First-principles data

monoclinic AlMnTeO6 (C2/c, monoclinic)
functional: r2SCAN+U
E above hull: 81 meV atom⁻¹
ρ: 5.47 g cm⁻³
formation energy with SOC: -1.983 eV atom⁻¹

monoclinic C12H12B2F4N4O (P21, monoclinic)
functional: r2SCAN+rVV10
E above hull: 214 meV atom⁻¹
cohesive energy E_c: 5.15 eV atom⁻¹
ρ: 1.65 g cm⁻³

tetragonal K4OIBr (I4mm, tetragonal)
functional: r2SCAN+rVV10
E above hull: 8 meV atom⁻¹
cohesive energy E_c: 2.94 eV atom⁻¹
ρ: 2.81 g cm⁻³
formation energy with SOC: -1.582 eV atom⁻¹

orthorhombic CuLuCaSeS2 (Cmcm, orthorhombic)
functional: r2SCAN
E above hull: 17 meV atom⁻¹
cohesive energy E_c: 4.92 eV atom⁻¹
ρ: 5.51 g cm⁻³

monoclinic Cs5ClF4 (C2/m, monoclinic)
functional: r2SCAN+rVV10
E above hull: 34 meV atom⁻¹
cohesive energy E_c: 3.64 eV atom⁻¹
ρ: 4.46 g cm⁻³

monoclinic Ba6TeS5 (C2/m, monoclinic)
functional: r2SCAN+rVV10
E above hull: 27 meV atom⁻¹
cohesive energy E_c: 4.97 eV atom⁻¹
ρ: 4.48 g cm⁻³
formation energy with SOC: -2.365 eV atom⁻¹

monoclinic Sn2PuTlI8 (P2/m, monoclinic)
functional: r2SCAN+U
E above hull: 44 meV atom⁻¹
ρ: 5.21 g cm⁻³

Tl3AtF2 (P21/m)
functional: r2SCAN+rVV10
E above hull: 3 meV atom⁻¹
ρ: 8.59 g cm⁻³
formation energy with SOC: -1.346 eV atom⁻¹

tetragonal MnRb2F4 (I4/mmm, tetragonal)
functional: r2SCAN+U
E above hull: 0.0 meV atom⁻¹
ρ: 4.03 g cm⁻³
observed: density 3.987 g/cm³ (K2NiF4 type, X-ray density)

tetragonal SnCaSe2 (P4/nmm, tetragonal)
functional: r2SCAN+rVV10
E above hull: 40 meV atom⁻¹
cohesive energy E_c: 4.14 eV atom⁻¹
ρ: 4.96 g cm⁻³
formation energy with SOC: -1.361 eV atom⁻¹

tetragonal Cu2EuLiF8 (I422, tetragonal)
functional: r2SCAN+U
E above hull: 32 meV atom⁻¹
ρ: 5.07 g cm⁻³

Na6TiBr8 (R-3m)
functional: r2SCAN+U+rVV10
E above hull: 6 meV atom⁻¹
ρ: 3.40 g cm⁻³

monoclinic VRb3S3 (P21/c, monoclinic)
functional: r2SCAN+rVV10
E above hull: 0.0 meV atom⁻¹
cohesive energy E_c: 3.74 eV atom⁻¹
ρ: 3.18 g cm⁻³

triclinic Nb3Y11O24 (P1, triclinic)
functional: r2SCAN
E above hull: 0.0 meV atom⁻¹
cohesive energy E_c: 7.18 eV atom⁻¹
ρ: 5.36 g cm⁻³

monoclinic UEuI6 (C2/c, monoclinic)
functional: r2SCAN+rVV10
E above hull: 0.0 meV atom⁻¹
cohesive energy E_c: 3.52 eV atom⁻¹
ρ: 5.30 g cm⁻³
formation energy with SOC: -1.367 eV atom⁻¹

hexagonal AlCa6N5 (P63/mcm, hexagonal)
functional: r2SCAN
E above hull: 8 meV atom⁻¹
cohesive energy E_c: 4.43 eV atom⁻¹
ρ: 2.71 g cm⁻³